First-principles data

CdLaRbTe₃ [Cmcm] / r2SCAN+rVV10, harmonic, at constant volume / constant-volume heat capacity at 298 K (r2SCAN, harmonic approximation): 147.0 J/(mol K)
RhLuO₃ perovskite / DFT-r2SCAN / molar heat capacity at constant volume at 50 K: 18.0 J/(mol K) / molar heat capacity at constant volume at 100 K: 42.0 J/(mol K) / molar heat capacity at constant volume at 200 K: 76.5 J/(mol K) / molar heat capacity at constant volume at 298 K: 96.0 J/(mol K) / molar heat capacity at constant volume at 600 K: 116.0 J/(mol K) / molar heat capacity at constant volume at 1000 K: 121.5 J/(mol K)
Mo₃GaTe₃ [P6₃/m] / r2SCAN+rVV10 / distance to the convex hull: 83 meV atom⁻¹ / cohesive energy of the solid: 4.29 eV/atom / density of states at the Fermi level: 0.07 per eV per atom / unrenormalized Sommerfeld coefficient γ0: 1.26 mJ/(mol K²) / mass per unit volume: 7.30 g/cc / formation energy per atom including spin-orbit coupling: -0.200 eV/atom
RuCo₃Sb₁₂ [R3̄] / DFT-r2SCAN / distance to the convex hull: 21 meV atom⁻¹ / cohesive energy of the solid: 3.33 eV/atom / density of states at the Fermi level: 0.51 per eV per atom / unrenormalized Sommerfeld coefficient γ0: 19.4 mJ/(mol K²) / mass per unit volume: 7.60 g/cc / formation energy per atom including spin-orbit coupling: -0.137 eV/atom